Computed values

Q: What does SevenNet-l3i5 (machine-learned potential) give for CrCu3 (I4/mmm) (remark: not the ground state)?
A: The unit-cell volume (Z = 4) is 199.7 Å³.

Task: estimate the r2SCAN result for chalcopyrite BeGeAs$_2$.
Answer: volume of the unit cell (Z = 4) 317.3 Å³

Task: estimate the r2SCAN+rVV10 result for LaPdSb$_2$ (P4/nmm).
Answer: unit-cell volume (8 atoms) 205.2 Å³ and volume per atom 25.65 Å³

Q: What does EAM (force field) give for Zr$_3$Co$_2$Cu (P4/mmm)?
A: The cell volume V (6 atoms) is 96.74 Å³ and the volume per atom is 16.12 Å³.

Q: What does PET-OMat-S+D3(BJ) (machine-learned potential) give for LiAlS$_2$ (lithium aluminum disulfide) (I$\bar{4}$2d)?
A: The volume of the unit cell is 306.4 Å³ and the number of formula units Z is 4.

Q: What does r2SCAN give for Bi$_2$O$_3$ (bismuth(III) oxide) (P$\bar{3}$m1)?
A: The cell volume (Z = 1) is 76.60 Å³.

Q: What does vdW-DF-C09 give for Pt$_5$Ag (P4/mmm)?
A: The cell volume (Z = 1) is 92.19 Å³.

Q: What does rev-vdW-DF2 give for AgGaP$_2$Se$_6$ (P$\bar{3}$1c)?
A: The cell volume V (20 atoms) is 471.6 Å³ and the volume per atom is 23.58 Å³.

Task: estimate the r2SCAN+rVV10 result for BaPd$_2$InSb (P4/nmm).
Answer: unit cell volume (Z = 2) 243.4 Å³ and volume per atom 24.34 Å³

Q: What does r2SCAN give for Si$_2$Se (Cmcm)?
A: The conventional cell volume is 283.4 Å³, the number of atoms in the cell is 12 and the volume per atom is 23.62 Å³.

Task: estimate the r2SCAN result for UPtCu$_4$ (F$\bar{4}$3m).
Answer: conventional cell volume (Z = 4) 338.4 Å³

Task: estimate the r2SCAN result for BeZn$_2$CdSe$_4$ (P$\bar{4}$2m).
Answer: cell volume V 181.0 Å³ and number of atoms in the cell 8

Task: estimate the r2SCAN result for Cd$_3$HgZn$_2$S$_6$ (P3m1).
Answer: conventional cell volume (Z = 1) 281.5 Å³

Task: estimate the HSE06 result for In7PAs4Sb2 (R3m).
Answer: conventional cell volume (hexagonal axes, 42 atoms) 1254 Å³

Task: estimate the rVV10 result for HfTe$_2$ (hafnium ditelluride) (I4/mmm).
Answer: unit cell volume 326.4 Å³ and number of atoms in the cell 12

Task: estimate the rev-vdW-DF2 result for NaPO$_3$ (sodium metaphosphate) (R3m).
Answer: unit cell volume (hexagonal axes, 15 atoms) 217.3 Å³

Q: What does PBE give for Ga3P2As (Cmc21)?
A: The conventional cell volume (Z = 4) is 531.5 Å³.

Q: What does PBEsol give for SnHfSi$_2$O$_8$ (Imm2)?
A: The cell volume V is 242.0 Å³ and the number of formula units Z is 2.

Task: estimate the r2SCAN result for GaSi2 (R-3m).
Answer: unit-cell volume (hexagonal axes, Z = 24) 1446 Å³ and volume per atom 20.09 Å³

Task: estimate the PBEsol result for NaTiSe$_2$ (I$\bar{4}$m2).
Answer: conventional cell volume (Z = 2) 188.7 Å³

Task: estimate the PBEsol result for BaCu$_2$ (P6/mmm).
Answer: volume of the conventional unit cell (3 atoms) 70.21 Å³

Task: estimate the B3LYP result for CaZn$_{15}$O$_{16}$ (Cm).
Answer: cell volume 803.2 Å³ and number of atoms in the cell 64

Q: What does r2SCAN give for Cu$_3$Co (R$\bar{3}$m)?
A: The unit cell volume (hexagonal axes) is 139.2 Å³ and the number of formula units Z is 3.

Q: What does r2SCAN+rVV10+SOC give for Hf2SnSe6 (P-3m1)?
A: The cell volume is 230.5 Å³, the number of formula units Z is 1 and the volume per atom is 25.61 Å³.